r2SCAN with HSE06 band edges gives the point defect B_{Si} in CaSi(BO3)2 (space group R-3) (remark: further charges may be stable) an E_ZPL (electron capture, initial charge 0) of 5.80 eV, a reorganization energy for electron capture by the q = 0 defect of 0.98 eV, a ⟨ħω⟩ (e⁻ capture, initial q = 0) of 100 meV, a lower bound on the electron–phonon coupling strength (Huang–Rhys S) for electron capture at defect charge 0 of 9.8, a classical activation energy for non-radiative electron capture by a centre of charge 0 of 5.93 eV and a peak photon energy emitted if electron capture by the 0 charge state is radiative of 4.82 eV.

r2SCAN with HSE06 band edges predicts that interstitial vanadium in V2WO8 (space group Cm) (remark: further charges may be stable) has a zero-phonon line (ZPL) for hole capture at q = +4 of 2.24 eV, a relaxation energy for hole capture in charge state +4 of 0.95 eV, a mean phonon energy ħω for hole capture at q = +4 of 72 meV, a Huang–Rhys factor (lower bound) for hole capture in the +4 charge state of 13.2, a classical barrier ΔE_b for non-radiative hole capture in the +4 charge state of 0.44 eV and an emission peak energy for radiative hole capture in charge state +4 of 1.29 eV.

r2SCAN with HSE06 band edges predicts that the point defect N_{O} in Zn2SiO4-III (4c site (0.06, 0.25, 0.24)) has a zero-phonon line (ZPL) for hole capture at q = -1 of 3.04 eV, a relaxation energy for hole capture in charge state -1 of 0.92 eV, a mean phonon energy ħω for hole capture at q = -1 of 78 meV, a Huang–Rhys factor (lower bound) for hole capture in the -1 charge state of 11.8, a classical barrier ΔE_b for non-radiative hole capture in the -1 charge state of 1.23 eV and an emission peak energy for radiative hole capture in charge state -1 of 2.12 eV.

r2SCAN with HSE06 band edges predicts that the point defect H_{i} in double perovskite Ca3TeO6 has a zero-phonon line (ZPL) for hole capture at q = -1 of 3.78 eV, a relaxation energy for hole capture in charge state -1 of 1.28 eV, a mean phonon energy ħω for hole capture at q = -1 of 68 meV, a Huang–Rhys factor (lower bound) for hole capture in the -1 charge state of 19.0, a classical barrier ΔE_b for non-radiative hole capture in the -1 charge state of 1.22 eV and an emission peak energy for radiative hole capture in charge state -1 of 2.50 eV.

r2SCAN with HSE06 band edges gives the point defect V_{S} in NdCuS2 (space group P21/c) (Wyckoff position 4e at (0.41, 0.12, 0.72)) a zero-phonon line (ZPL) for hole capture at q = +1 of 1.19 eV, a relaxation energy for hole capture in charge state +1 of 0.48 eV, a mean phonon energy ħω for hole capture at q = +1 of 20 meV, a Huang–Rhys factor (lower bound) for hole capture in the +1 charge state of 24.5, a classical barrier ΔE_b for non-radiative hole capture in the +1 charge state of 0.26 eV and an emission peak energy for radiative hole capture in charge state +1 of 0.71 eV.

r2SCAN with HSE06 band edges predicts that the point defect H_{i} in InSiO3 (space group P-31m) has a zero-phonon line (ZPL) for hole capture at q = -1 of 2.84 eV, a relaxation energy for hole capture in charge state -1 of 1.30 eV, an emission peak energy for radiative hole capture in charge state -1 of 1.55 eV and a spectral width of the emission at T = 300 K (h⁺ capture, initial q = -1) of 0.66 eV.

r2SCAN+rVV10 with HSE06 band edges gives the point defect V_{Si} in AlSiSe3 (space group P-31m) (remark: further charges may be stable) a zero-phonon line (ZPL) for hole capture at q = -1 of 1.30 eV and a classical barrier ΔE_b for non-radiative hole capture in the -1 charge state of 0.03 eV.

r2SCAN with HSE06 band edges predicts that Ho on Ca's site in CaAl2O4 (space group P21/c) (site 4e at 0.47 0.24 0.15) (remark: further charges may be stable) has a zero-phonon line (ZPL) for hole capture at q = 0 of 5.80 eV, a relaxation energy for hole capture in charge state 0 of 1.81 eV, a mean phonon energy ħω for hole capture at q = 0 of 62 meV, a Huang–Rhys factor (lower bound) for hole capture in the 0 charge state of 29.3, a classical barrier ΔE_b for non-radiative hole capture in the 0 charge state of 2.20 eV and an emission peak energy for radiative hole capture in charge state 0 of 3.99 eV.